PtMoHf2 (space group P4/mmm, no. 123) / BEEF-vdW / computed band gap: 0.0 eV